Simulation summary

Task: estimate the r2SCAN result for FeZn₆ in #225.
Answer: bulk modulus K 95 GPa

Q: What does r²SCAN+rVV10 give for Fe₂VSe₄ in #12?
A: The volume is 19.1 Å³ per atom.

Q: What does the study of adsorption in HSE06 (starting from r²SCAN's structures) give for the (110) facet of Al₂GeTe in #122?
A: The hybrid-DFT (HSE06) adsorption energy for *H is -0.08 eV.

Q: What does HSE06 give for orthorhombic NaTaO₃ in #62?
A: The ε_inf is 4.39, the RI is 2.10, the Δn is 0.012, the sub-bandgap reflectance is 0.125 and the electronic dipole polarizability is 7.41 Å³ per formula unit.

Task: estimate the r²SCAN+U+rVV10 result for Cu₂₃O₁₂ in #164.
Answer: ΔEf -0.55 eV/atom

Task: estimate the r2SCAN result for Ba₂SnIr₃O₁₂ in #5.
Answer: ΔEf -1.49 eV/atom

Task: estimate the r2SCAN result for MgPt₇In₂P₂ in #139.
Answer: L* (CIELAB colour) 83, CIELAB a* 1, b* 2 and CIELAB chroma C* 2

Task: estimate the r2SCAN result for La₂Pd₄CuAs₃ in #115.
Answer: La-5d N(EF) per eV per La atom 0.42, La-4f N(EF) per eV per La atom 0.086, Pd-4d N(EF) per eV per Pd atom 0.25, Cu-3d N(EF) per eV per Cu atom 0.088, As-4s N(EF) per eV per As atom 0.022 and As-4p N(EF) per eV per As atom 0.34

Task: estimate the r²SCAN+rVV10 result for C₁₆H₁₄FeN₆S₄ in #2.
Answer: m*_DOS (electrons) 3.0 m0, effective density of states for electrons at room temperature 1.3e+20 cm^-3, energy distance to the next-lowest conduction band with the same spin orientation 0.12 eV, energy offset to the CBM of the other spin channel 0.08 eV, mh 8.4 m0 and hole DOS effective mass 7.0 m0

Task: estimate the r2SCAN result for the (111) surface of Au2MnAl in Fm-3m (ending in Al over Au).
Answer: WF 4.52 eV

Task: estimate the r2SCAN result for Sr2Rh3AgSn4 in P-4m2.
Answer: ΔEf -0.57 eV/atom

Q: What does HSE06 give for a film, in (110) orientation, of Mg₃RhCu₂ (about 9 Å thick, with Zn for the outermost Mg) (remark: doubtful)?
A: The D(E) averaged from about 0.2 eV below to about 0.2 eV above EF is 0.364 states/eV per atom.

Q: What does HSE06 give for RbKCuP in #11?
A: The volume is 28.2 Å³ per atom.

Task: estimate the r2SCAN result for Ta₂Cr₃Mn in #166 (remark: With all its spins parallel, the crystal lies 7.6 meV per spin above this order in r2SCAN, which is far less than in the model. So its spins don't follow the model, and none of these values can be relied on).
Answer: TCW -160 K

Q: What does r2SCAN give for Lu₂S₃ in #167 (at 600 K)?
A: The ω at 50% κph accumulation is 36 cm-1 and the ω at 90% κph accumulation is 100 cm-1.

Task: estimate the r²SCAN+rVV10 result for Mg₇SBr₁₂ in #148.
Answer: electron eff. mass (ab plane) 0.32 m0 and me*[001] 0.31 m0

Task: estimate the PBEsol result for CaMgAu₂ in #123 (+1.2% shear strain between [100] and [001]).
Answer: D(E) averaged from about 0.2 eV below to about 0.2 eV above EF 0.399 states/eV per atom, average Fermi velocity 8.256 10⁵ m/s, energy relative to the unstrained structure 0.257 meV atom⁻¹ and tangential stress 0.351 GPa

Q: What does r2SCAN give for ScCoCuAl in #216?
A: The Drude plasma energy ħΩ_p is 4.08 eV, the Fermi velocity vF (rms) is 4.50 ×10⁵ m/s and the resistivity–mean free path product (ρλ) is 14.3 ×10⁻¹⁶ Ω m².

Q: What does HSEsol give for a 2D sheet of GaB₃N₂P₂ (-2% uniaxial strain in its plane, at right angles to a shortest lattice vector) (remark: doubtful: the cell may not be fully relaxed)?
A: The conduction band minimum below the vacuum level is 3.33 eV.

Task: estimate the optB88-vdW result for bct In.
Answer: elastic constant C33 37.9 GPa, elastic constant C44 4.8 GPa and elastic constant C66 3.7 GPa
Experiment gives it a C33 of 45.15 GPa (tetragonal, single crystal, 300 K, adiabatic), a C44 of 6.51 GPa (tetragonal, single crystal, 300 K, adiabatic) and a C66 of 12 GPa (tetragonal, In type).

Task: estimate the r2SCAN result for CuAuF₆ in #14 (at 300 K).
Answer: ω at 50% κph accumulation 53 cm-1 and ω at 90% κph accumulation 244 cm-1

Q: What does r2SCAN give for Na₅AmO₆ in #12?
A: The gap to the next-higher conduction band is 0.03 eV and the ΔE(VB1–VB2) is 0.88 eV.

Task: estimate the r²SCAN with spin–orbit coupling result for Sr₂Ca₂BiSbO in #107 (remark: The undoped crystal's own electrons and holes change the coefficient by 10 μV/K or more up to 10¹⁸ per cm³ at 900 K, and the second set's often at heavier doping and lower temperature too. Those values hang on the gap, and on giving electrons and holes the same relaxation time. r2SCAN usually makes a gap too narrow. HSE06 gives these bands a gap of 0.90 eV).
Answer: undoped a-axis Seebeck coefficient at 600 K -84 uV/K, undoped a-axis Seebeck coefficient at 900 K -71 uV/K, intrinsic c-axis thermopower at 600 K -320 uV/K and intrinsic c-axis thermopower at 900 K -144 uV/K

Task: estimate the r²SCAN+rVV10 result for Ca₂MgBi₂ in #72.
Answer: ΔE(VB1–VB2) 0.01 eV